First-principles data

Q: What does r2SCAN + spin-orbit coupling give for monoclinic dithallium tritelluride (Tl₂Te₃) (C2/c) (remark: The undoped crystal's own electrons and holes change the coefficient by 10 μV/K or more up to 10¹⁸ per cm³ at 600 K and up to 10¹⁹ at 900 K, and the second set's often at heavier doping and lower temperature too. Those values, of which some even have their sign reversed, hang on the gap, and on giving electrons and holes the same relaxation time. r2SCAN usually makes a gap too narrow. HSE06 gives these bands a gap of 0.68 eV)?
A: The intrinsic carrier density at 300 K is 5.9e+14 per cm³, the intrinsic carrier density at 600 K is 3.5e+17 per cm³ and the intrinsic carrier density at 900 K is 4.7e+18 per cm³.

Task: estimate the r2SCAN + spin-orbit coupling result for orthorhombic S4 Sr1 Y2 (Cmcm).
Answer: intrinsic carrier density at 900 K 2.9e+15 per cm³

Task: estimate the HSE06 + spin-orbit coupling result for monoclinic Ba1 Cu7 K3 S6 (C2/m).
Answer: intrinsic carrier density at 600 K 2.1e+15 per cm³ and intrinsic carrier density at 900 K 1.4e+17 per cm³

Q: What does HSE06 + spin-orbit coupling give for tetragonal ordered CuIn₀.₅Ga₀.₅S₂ (I4̄2m)?
A: The intrinsic carrier density at 900 K is 6.3e+15 per cm³.

Task: estimate the HSE06 + spin-orbit coupling result for alpha-molybdenum digermanide.
Answer: intrinsic carrier density at 300 K 1.3e+20 per cm³, intrinsic carrier density at 600 K 1.6e+20 per cm³ and intrinsic carrier density at 900 K 2.2e+20 per cm³

Task: estimate the r2SCAN + spin-orbit coupling result for orthorhombic Mg1 O6 Pt3 (Cmmm) (remark: The undoped crystal's own electrons and holes change the coefficient by 10 μV/K or more up to 10¹⁹ per cm³ at 600 K and up to 10²⁰ at 900 K, and the second set's often at heavier doping and lower temperature too. Those values hang on the gap, and on giving electrons and holes the same relaxation time. r2SCAN usually makes a gap too narrow. HSE06 gives these bands a gap of 1.21 eV).
Answer: intrinsic carrier density at 300 K 2.2e+16 per cm³, intrinsic carrier density at 600 K 6.5e+18 per cm³ and intrinsic carrier density at 900 K 4.9e+19 per cm³

Q: What does HSE06 + spin-orbit coupling give for tetragonal In2 Sn1 Te4 (I4̄)?
A: The intrinsic carrier density at 600 K is 9e+16 per cm³ and the intrinsic carrier density at 900 K is 1.5e+18 per cm³.

Q: What does r2SCAN + spin-orbit coupling give for triclinic Ag2 Ba1 S3 Sn1 Te1 (P1) (remark: The undoped crystal's own electrons and holes change the coefficient by 10 μV/K or more up to 10¹⁸ per cm³ at 900 K, and the second set's often at heavier doping and lower temperature too. Those values hang on the gap, and on giving electrons and holes the same relaxation time. r2SCAN usually makes a gap too narrow. HSE06 gives these bands a gap of 1.31 eV)?
A: The intrinsic carrier density at 600 K is 8.8e+15 per cm³ and the intrinsic carrier density at 900 K is 3.4e+17 per cm³.